Task: estimate the HSE06 hybrid DFT result for a Ca2 O6 Sb1 Sc1(010) slab (space group P2<sub>1</sub>/c) (8.5 Å film).
Answer: mean NN distance 2.010 Å, slab thickness d between the centres of the outermost atoms 7.496 Å and minimum interatomic distance 1.881 Å